IrPd5 (P-6m2) / PBEsol / volume of the conventional unit cell (Z = 1) 87.02 Å³
Mg6Se5S (P-62m) / r2SCAN+D4 / cell volume 238.1 Å³ / number of formula units Z 1 / volume per atom 19.84 Å³
Mn5Pd (Pmmm) / SevenNet-l3i5 (machine-learned potential) / unit cell volume 73.10 Å³ / number of atoms in the cell 6
RhOs3Te8 (R-3) / r2SCAN / unit cell volume (hexagonal axes, 36 atoms) 806.0 Å³
In3Al5N8 (Cm) / PBEsol / cell volume 390.5 Å³ / number of formula units Z 2
Hf3TaIn8 (I4/mmm) / PBEsol / conventional cell volume (Z = 2) 533.6 Å³ / volume per atom 22.23 Å³
Sn2CGe (Cm) / SevenNet-l3i5 (machine-learned potential) / unit-cell volume 354.4 Å³ / number of formula units Z 4 / volume per atom 22.15 Å³
BiOCl (P4/ncc) / r2SCAN / unit cell volume (Z = 20) 1319 Å³
CoNiAl2 (I4/mmm) / PBEsol / cell volume 184.4 Å³ / number of formula units Z 4
PdNiAg2 (Pmmm) / PBEsol / unit cell volume (4 atoms) 58.53 Å³
CuAu2Hg2 (I4/mmm) / r2SCAN / cell volume (10 atoms) 191.3 Å³
Tl2ThCl6 (R-3) / r2SCAN+rVV10 / cell volume (hexagonal axes) 832.4 Å³ / number of formula units Z 3
NiPd2F6 (Pbcn) / r2SCAN+U / unit cell volume 460.4 Å³ / number of atoms in the cell 36
Au3TlTiS4 (P-43m) / vdW-DF-cx / cell volume 217.7 Å³ / number of atoms in the cell 9
Hf2GeNbO8 (Pmm2) / PBEsol / unit cell volume 127.5 Å³ / number of formula units Z 1
MgZnSi2O6 (C2/c) / rigid-ion Morse (force field) / cell volume 444.2 Å³ / number of formula units Z 4
Ti3Ir2CuGaAl2 (Amm2) / PBEsol / unit cell volume 262.5 Å³ / number of formula units Z 2
CsKH6SnO6 (R3) / r2SCAN / unit cell volume (hexagonal axes) 524.2 Å³ / number of formula units Z 3 / volume per atom 11.65 Å³
CaRh2GaSi (P4/nmm) / r2SCAN / volume of the unit cell 171.1 Å³ / number of formula units Z 2
NaBrF6 (R-3m) / r2SCAN / unit-cell volume (hexagonal axes, 24 atoms) 361.6 Å³
Tl2BrF (I4/mcm) / rev-vdW-DF2 / cell volume 444.3 Å³ / number of atoms in the cell 16
SrCa7Mn7CrO21 (P1) / r2SCAN+U / unit-cell volume 443.6 Å³ / number of formula units Z 1 / volume per atom 11.99 Å³
KNaCaH4 (P4/nmm) / r2SCAN / volume of the unit cell 248.5 Å³ / number of formula units Z 2
Ni2SiO4 spinel / PBEsol / unit cell volume 514.6 Å³ / number of formula units Z 8
VWMoMn (P42/mmc) / SevenNet-l3i5 (machine-learned potential) / unit cell volume (Z = 2) 111.1 Å³
HfAl4C4 (P63mc) / r2SCAN / cell volume 210.4 Å³ / number of formula units Z 2
ordered HgS0.5Se0.5 (Pmn21) / PBEsol / cell volume V (8 atoms) 217.8 Å³
Cs3AlF6 (R-3) / r2SCAN / volume of the unit cell (hexagonal axes, Z = 3) 596.4 Å³ / volume per atom 19.88 Å³
NaCo2PtGeO8 (C2/m) / r2SCAN / unit cell volume 321.6 Å³ / number of atoms in the cell 26
Cu3MnFe2O6 (P-1) / PBE+U / volume of the conventional unit cell (Z = 1) 129.5 Å³
MoFeCu2 (Pmmm) / MACE-MPA-0 (machine-learned potential) / conventional cell volume 51.74 Å³ / number of formula units Z 1
Fe2P-type Pt2Ge (P-62m) / LDA / unit cell volume 135.0 Å³ / number of atoms in the cell 9 / volume per atom 15.00 Å³